DFT results

DFT-r2SCAN predicts that Ir1 Zr5 [C2/m, #12] has a minimum zirconium–iridium bond distance d_min of 2.77 Å and a shortest Zr–Zr bond length of 3.04 Å.